Simulation summary

[DFT-HSE06] TiPdZnAl [F-43m, No. 216] (remark: without LO-TO splitting): top zone-centre optical mode = 261 cm⁻¹
[DFT-r2SCAN] Ba4YCuW2O12 [P4/mmm, No. 123] (remark: has imaginary modes; without LO-TO splitting): top zone-centre optical mode = 841 cm⁻¹
[SevenNet-l3i5 (machine-learned potential)] MoCu2Au2 [P-3m1, No. 164], lattice parameters set to MoPd2Au2 values (remark: without LO-TO splitting): top zone-centre optical mode = 209 cm⁻¹
[DFT-r2SCAN] tantalum tetratelluride [P4/mcc, No. 124], [110], [001] shear strain component = +3.38% (remark: without LO-TO splitting): top zone-centre optical mode = 178 cm⁻¹
[r²SCANh] Ga2GeS [I-42d] (remark: without LO-TO splitting): top zone-centre optical mode = 304 cm⁻¹